Calculated properties

ZnCa3F8 (space group Cmmm) | PBE | volume of the unit cell 371.6 Å³ | number of atoms in the cell 24
FeRuSi4 (space group R-3m) | PBE | unit cell volume (hexagonal axes) 255.5 Å³ | number of atoms in the cell 18 | volume per atom 14.20 Å³
Pt3In (space group I4/mmm) | r2SCAN | unit cell volume (8 atoms) 130.4 Å³ | volume per atom 16.30 Å³
Ge2AlTaO6 (space group R3) | r2SCAN+rVV10 | unit cell volume (hexagonal axes, 30 atoms) 412.6 Å³ | volume per atom 13.75 Å³
Al2BiLaO6 (space group I-42m) | r2SCAN | cell volume 216.2 Å³ | number of formula units Z 2 | volume per atom 10.81 Å³
GaTaC2 (space group P63mc) | PBEsol | volume of the conventional unit cell (8 atoms) 105.0 Å³
SnLaLiP2 (space group Pnma) | r2SCAN | unit-cell volume 489.4 Å³ | number of atoms in the cell 20
cubic Laves phase Al2Y | PBEsol | unit-cell volume 476.1 Å³ | number of formula units Z 8
Mn5CoN4 (space group P4/mmm) | r2SCAN | cell volume 102.9 Å³ | number of formula units Z 1
Sn2CuPt (space group P-3m1) | MACE-MPA-0 (machine-learned potential) | unit cell volume 81.14 Å³ | number of formula units Z 1
anti-NiAs-type NbN | PBE | cell volume V 42.93 Å³ | number of atoms in the cell 4 | volume per atom 10.73 Å³
Ir2La (space group Fd-3m) | PBEsol | cell volume 446.0 Å³ | number of formula units Z 8